First-principles data

| crystal | symmetry | case | method | remark | zero phonon line (electron capture at charge +1) [eV] | relaxation energy (electron capture at charge +1) [eV] | mean phonon energy (electron capture at charge +1) [meV] | lower bound on the Huang Rhys factor (electron capture at charge +1) | classical barrier to nonradiative capture (electron capture at charge +1) [eV] | emission peak if radiative (electron capture at charge +1) [eV] |
|---|---|---|---|---|---|---|---|---|---|---|
| Bi3SbTe6 | P21/m | point defect V_Te, 2e site (0.75, 0.25, 0.22) | r²SCAN+rVV10 with HSE06 band edges | further charges may be stable | 0.59 | 0.27 | 9 | 30.1 | 0.09 | 0.32 |
| Al4InSb5 | Imm2 | point defect Sb_In | r²SCAN+rVV10 with HSE06 band edges | - | 0.92 | 0.12 | 23 | 5.1 | 1.38 | 0.81 |